Calculated properties

Cu4BaS4 in I4/m; DFT-r2SCAN; conventional cell volume 339.1 Å³; number of formula units Z 2
zinc blende aluminum arsenide; DFT-r2SCAN; cell volume V (Z = 4) 182.9 Å³
Na2TaNbO6 in R3; SevenNet-l3i5 (machine-learned potential); cell volume (hexagonal axes) 372.1 Å³; number of formula units Z 3
Co3MoSi5 in I-4m2; DFT (LDA); cell volume 230.6 Å³; number of formula units Z 2; volume per atom 12.81 Å³
Ta2HfN in P4/nmm; DFT-r2SCAN; conventional cell volume (8 atoms) 120.6 Å³
Pt4Na7Sb in R3; WC; cell volume V (hexagonal axes) 887.2 Å³; number of atoms in the cell 36
ZrPtNiGa in P-6m2; DFT-r2SCAN; unit cell volume (8 atoms) 127.2 Å³
A15 PtMo3; MACE-MPA-0 (machine-learned potential); cell volume V (8 atoms) 125.9 Å³; volume per atom 15.74 Å³
B19 VPt in Pmma; DFT-r2SCAN; volume of the unit cell 57.36 Å³; number of formula units Z 2; volume per atom 14.34 Å³
SrPdZnAl2 in I4mm; HSEsol; unit cell volume 201.4 Å³; number of formula units Z 2
Ti in Fm-3m; rev-vdW-DF2; unit-cell volume (4 atoms) 68.10 Å³; volume per atom 17.03 Å³
LaPtAs in I41md; SevenNet-0 (machine-learned potential); cell volume V (12 atoms) 276.1 Å³
Cu2LiCsS4 in I-42m; r2SCAN+rVV10; conventional cell volume 348.5 Å³; number of formula units Z 2
HgCdSr4P2As2 in Pm; MACE-MPA-0 (machine-learned potential); unit-cell volume (10 atoms) 307.0 Å³; volume per atom 30.70 Å³
AgNa2P in Cmcm; DFT-r2SCAN; cell volume (Z = 4) 342.3 Å³
Rh2Co5Fe in Amm2; DFT-r2SCAN; cell volume 189.4 Å³; number of atoms in the cell 16
Ni12Pd8W3Si6 in Fm-3m; DFT-PBE; unit cell volume (Z = 4) 1537 Å³; volume per atom 13.25 Å³
InBPSb in R3m; DFT-PBEsol; unit cell volume (hexagonal axes, 24 atoms) 496.7 Å³
NiTa3 in Pm-3m; DFT-PBE; unit cell volume 66.39 Å³; number of formula units Z 1
SnO5S in Pnna; DFT-HSE06; volume of the unit cell 920.6 Å³; number of atoms in the cell 56; volume per atom 16.44 Å³
TaNaBr6 in C2/m; rVV10; unit-cell volume (Z = 2) 493.0 Å³
L12 Rh3Zr in Pm-3m; DFT-HSE06; unit-cell volume 59.76 Å³; number of formula units Z 1; volume per atom 14.94 Å³
Ga2Ag2Ba3 in C2/m; DFT-r2SCAN; unit cell volume (14 atoms) 466.6 Å³
Al3AgLi2Te6 in P31m; PET-OMAD-S (machine-learned potential); volume of the unit cell (12 atoms) 313.2 Å³; volume per atom 26.10 Å³